Computed values

| formula | space group | method | result |
|---|---|---|---|
| Y2ScB6 (yttrium scandium boride) | Pbam | DFT (r2SCAN) | plasma frequency 2.57 eV; rms Fermi velocity 2.89 ×10⁵ m/s; resistivity times mean free path 23.9 ×10⁻¹⁶ Ω m²; lowest plasma frequency 2.18 eV; highest plasma frequency 3.12 eV; resistivity times mean free path along best axis 19.6 ×10⁻¹⁶ Ω m² |
| intermetallic La2Ir3PtAl4 | P-4m2 | DFT (r2SCAN) | plasma frequency 3.87 eV; rms Fermi velocity 4.53 ×10⁵ m/s; resistivity times mean free path 15.6 ×10⁻¹⁶ Ω m²; lowest plasma frequency 3.33 eV; highest plasma frequency 4.11 eV; resistivity times mean free path along best axis 13.7 ×10⁻¹⁶ Ω m² |
| Ru2AlGe | Fm-3m | DFT (r2SCAN) | plasma frequency 6.57 eV; rms Fermi velocity 6.88 ×10⁵ m/s; resistivity times mean free path 9.37 ×10⁻¹⁶ Ω m² |
| intermetallic Ca2In8Bi | P4/mmm | DFT (r2SCAN) | plasma frequency 5.21 eV; rms Fermi velocity 7.67 ×10⁵ m/s; resistivity times mean free path 14.8 ×10⁻¹⁶ Ω m²; lowest plasma frequency 5.06 eV; highest plasma frequency 5.51 eV; resistivity times mean free path along best axis 13.1 ×10⁻¹⁶ Ω m² |
| NbTi3C2As2 | P3m1 | DFT (r2SCAN) | plasma frequency 3.05 eV; rms Fermi velocity 2.92 ×10⁵ m/s; resistivity times mean free path 16.7 ×10⁻¹⁶ Ω m² |
| ZrCoPdZn | F-43m | DFT (r2SCAN) | plasma frequency 3.66 eV; rms Fermi velocity 4.58 ×10⁵ m/s; resistivity times mean free path 17.7 ×10⁻¹⁶ Ω m² |
| LaPt4Si (lanthanum platinum silicide) | Cmcm | DFT (r2SCAN) | plasma frequency 3.55 eV; rms Fermi velocity 5.09 ×10⁵ m/s; resistivity times mean free path 21.0 ×10⁻¹⁶ Ω m²; lowest plasma frequency 2.66 eV; highest plasma frequency 4.77 eV; resistivity times mean free path along best axis 12.0 ×10⁻¹⁶ Ω m² |
| IrZnSn | P4/nmm | DFT (r2SCAN) | plasma frequency 5.08 eV; rms Fermi velocity 8.12 ×10⁵ m/s; resistivity times mean free path 15.7 ×10⁻¹⁶ Ω m²; lowest plasma frequency 5.01 eV; highest plasma frequency 5.11 eV; resistivity times mean free path along best axis 15.3 ×10⁻¹⁶ Ω m² |
| intermetallic Zr4V3WFe4 | Amm2 | DFT (r2SCAN) | plasma frequency 1.92 eV; rms Fermi velocity 1.79 ×10⁵ m/s; resistivity times mean free path 25.9 ×10⁻¹⁶ Ω m²; lowest plasma frequency 0.83 eV; highest plasma frequency 2.57 eV; resistivity times mean free path along best axis 16.1 ×10⁻¹⁶ Ω m² |
| RhPt3Sb4 (rhodium platinum antimonide) | P2/m | DFT (r2SCAN) | plasma frequency 5.64 eV; rms Fermi velocity 7.46 ×10⁵ m/s; resistivity times mean free path 12.5 ×10⁻¹⁶ Ω m²; lowest plasma frequency 5.34 eV; highest plasma frequency 5.90 eV; resistivity times mean free path along best axis 11.4 ×10⁻¹⁶ Ω m² |
| intermetallic Ti2VIr3 | Pmmm | DFT (r2SCAN) | plasma frequency 3.60 eV; rms Fermi velocity 2.99 ×10⁵ m/s; resistivity times mean free path 12.4 ×10⁻¹⁶ Ω m²; lowest plasma frequency 2.66 eV; highest plasma frequency 4.17 eV; resistivity times mean free path along best axis 9.55 ×10⁻¹⁶ Ω m² |
| intermetallic Y2Ir3Zn | R-3m | DFT (r2SCAN) | plasma frequency 3.70 eV; rms Fermi velocity 3.86 ×10⁵ m/s; resistivity times mean free path 14.7 ×10⁻¹⁶ Ω m²; lowest plasma frequency 3.51 eV; highest plasma frequency 4.07 eV; resistivity times mean free path along best axis 13.9 ×10⁻¹⁶ Ω m² |
| intermetallic Mg5Ga | P-6m2 | DFT (r2SCAN) | plasma frequency 6.66 eV; rms Fermi velocity 10.2 ×10⁵ m/s; resistivity times mean free path 12.1 ×10⁻¹⁶ Ω m²; lowest plasma frequency 6.54 eV; highest plasma frequency 6.91 eV; resistivity times mean free path along best axis 11.1 ×10⁻¹⁶ Ω m² |
| TiV2AuN (titanium vanadium gold nitride) | P4/mmm | DFT (r2SCAN) | plasma frequency 3.02 eV; rms Fermi velocity 3.56 ×10⁵ m/s; resistivity times mean free path 19.9 ×10⁻¹⁶ Ω m²; lowest plasma frequency 2.70 eV; highest plasma frequency 3.17 eV; resistivity times mean free path along best axis 18.6 ×10⁻¹⁶ Ω m² |
| intermetallic Pd2CuSn | P4/mmm | DFT (r2SCAN) | plasma frequency 6.41 eV; rms Fermi velocity 8.21 ×10⁵ m/s; resistivity times mean free path 10.3 ×10⁻¹⁶ Ω m²; lowest plasma frequency 5.64 eV; highest plasma frequency 7.72 eV; resistivity times mean free path along best axis 7.31 ×10⁻¹⁶ Ω m² |
| intermetallic Sr6Zn2Al | Immm | DFT (r2SCAN) | plasma frequency 1.91 eV; rms Fermi velocity 2.90 ×10⁵ m/s; resistivity times mean free path 42.1 ×10⁻¹⁶ Ω m²; lowest plasma frequency 1.76 eV; highest plasma frequency 2.06 eV; resistivity times mean free path along best axis 39.9 ×10⁻¹⁶ Ω m² |